AgMnTeO₆ (space group P3̄1c, no. 163) was studied in DFT (r2SCAN), where its volume of the conventional unit cell equals 211.1 Å³ and its number of atoms in the cell equals 18.

Within PET-OMat-S+D3(BJ) (machine-learned potential), GeSiC₂ (space group P6₃mc, no. 186) is found to have a volume of the conventional unit cell (8 atoms) of 88.67 Å³ and a volume per atom of 11.08 Å³.

Within DFT (PBE), cubic perovskite BaMoO3 (space group Pm-3m) is found to have a volume of the conventional unit cell (5 atoms) of 67.67 Å³.

Within DFT (r2SCAN), MgSc6Ir5 (space group Immm) is found to have a volume of the conventional unit cell (Z = 2) of 411.1 Å³.

PbSrTa2O6 (space group P4/mmm) was studied in DFT (r2SCAN), where its volume of the conventional unit cell equals 132.1 Å³ and its number of formula units Z equals 1.

Within DFT (PBEsol), red lead (Pb₃O₄) (space group Pbam, no. 55) is found to have a volume of the conventional unit cell of 231.7 Å³, a number of formula units Z of 2 and a volume per atom of 16.55 Å³.

Within DFT (r2SCAN), InZr₄N₃ (space group P6₃/mmc, no. 194) is found to have a volume of the conventional unit cell (16 atoms) of 235.4 Å³ and a volume per atom of 14.71 Å³.

Within MACE-MPA-0+D3(BJ) (machine-learned potential), Y2GaAl3N6 (space group Cm) is found to have a volume of the conventional unit cell of 307.3 Å³ and a number of atoms in the cell of 24.

Within DFT (PBE), RbAgCl₂ (space group P3̄m1, no. 164) is found to have a volume of the conventional unit cell (4 atoms) of 113.7 Å³.

Pd₅TlSe (space group P4/mmm, no. 123) was studied in DFT (PBEsol), where its volume of the conventional unit cell equals 114.8 Å³, its number of formula units Z equals 1 and its volume per atom equals 16.40 Å³.

Within DFT (LDA), CaCo₂Ge₂ (space group I4/mmm, no. 139) is found to have a volume of the conventional unit cell of 152.5 Å³ and a number of formula units Z of 2.

Within DFT (r2SCAN), Sr₂MnRuO₆ (space group P4/m, no. 83) is found to have a volume of the conventional unit cell of 466.8 Å³ and a number of atoms in the cell of 40.

Within MACE-MPA-0 (machine-learned potential), ScIn₃ (space group I4/mmm, no. 139) is found to have a volume of the conventional unit cell of 187.0 Å³, a number of formula units Z of 2 and a volume per atom of 23.38 Å³.

Within DFT (r2SCAN), ζ-V₄C₃ is found to have a volume of the conventional unit cell (hexagonal axes) of 205.4 Å³ and a number of formula units Z of 3.

Ti₂TaGe₂ (space group P4/mbm, no. 127) was studied in r²SCAN+D3(BJ)-ATM, where its volume of the conventional unit cell equals 158.5 Å³ and its number of atoms in the cell equals 10.

Lu₃GaZr₂F₂₀ (space group C2, no. 5) was studied in DFT (r2SCAN), where its volume of the conventional unit cell equals 775.8 Å³ and its number of atoms in the cell equals 52.